Ag4AuIn (No. 12)
functional: DFT (r2SCAN)
mean Bader charge (Ag): -0.02 e
mean Bader charge (Au): -0.49 e
mean Bader charge (In): 0.55 e

Mn2Pd5Zn (No. 55)
functional: DFT (r2SCAN)
mean Bader charge (Mn): 0.93 e
mean Bader charge (Pd): -0.46 e
mean Bader charge (Zn): 0.43 e

BiCa2O6Ta (No. 11)
functional: DFT (r2SCAN)
mean Bader charge (Ca): 1.60 e
mean Bader charge (Bi): 1.92 e
mean Bader charge (Ta): 2.98 e
mean Bader charge (O): -1.35 e

Bi4Cu3O12Sr (No. 204)
functional: r²SCAN+U
mean Bader charge (Sr): 1.63 e
mean Bader charge (Bi): 2.23 e
mean Bader charge (Cu): 1.16 e
mean Bader charge (O): -1.17 e

AsLaNi (No. 194)
functional: DFT (r2SCAN)
mean Bader charge (La): 1.55 e
mean Bader charge (Ni): -0.38 e
mean Bader charge (As): -1.17 e

C16H15FO4 (P-1)
functional: r²SCAN+rVV10
mean Bader charge (C): 0.29 e
mean Bader charge (H): 0.05 e
mean Bader charge (O): -1.18 e
mean Bader charge (F): -0.69 e

Zr3Ru4Sn (R-3m)
functional: DFT (r2SCAN)
mean Bader charge (Zr): 1.62 e
mean Bader charge (Ru): -1.26 e
mean Bader charge (Sn): 0.21 e

MgCoFe2Ti3(PO4)6 (P1)
functional: r²SCAN+U
mean Bader charge (Mg): 1.80 e
mean Bader charge (Co): 1.51 e
mean Bader charge (Fe): 1.53 e
mean Bader charge (Ti): 2.27 e
mean Bader charge (P): 3.90 e
mean Bader charge (O): -1.52 e

C15H17NO2S (No. 2)
functional: r²SCAN+rVV10
mean Bader charge (C): -0.01 e
mean Bader charge (H): 0.07 e
mean Bader charge (O): -1.39 e
mean Bader charge (N): -1.40 e
mean Bader charge (S): 3.13 e

Ge(IO3)4 (P-1)
functional: r²SCAN+rVV10
mean Bader charge (Ge): 2.60 e
mean Bader charge (I): 2.74 e
mean Bader charge (O): -1.13 e

GeHfMoO6 (No. 102)
functional: r²SCAN+U
mean Bader charge (Hf): 2.75 e
mean Bader charge (Ge): 2.56 e
mean Bader charge (Mo): 2.40 e
mean Bader charge (O): -1.28 e

La8Sn5S (I-4)
functional: DFT (r2SCAN)
mean Bader charge (La): 1.33 e
mean Bader charge (Sn): -1.83 e
mean Bader charge (S): -1.50 e

AuPtZn4 (No. 12)
functional: DFT (r2SCAN)
mean Bader charge (Pt): -0.94 e
mean Bader charge (Au): -0.76 e
mean Bader charge (Zn): 0.43 e

Ba2HgS5 (No. 62)
functional: r²SCAN+rVV10
mean Bader charge (Ba): 1.48 e
mean Bader charge (Hg): 0.51 e
mean Bader charge (S): -0.69 e

Am2BaMn2O7 (No. 139)
functional: r²SCAN+U
mean Bader charge (Ba): 1.57 e
mean Bader charge (Mn): 1.79 e
mean Bader charge (Am): 2.03 e
mean Bader charge (O): -1.31 e

Ag2Ba3Ca2 (No. 12)
functional: DFT (r2SCAN)
mean Bader charge (Ba): 0.83 e
mean Bader charge (Ca): 0.76 e
mean Bader charge (Ag): -2.00 e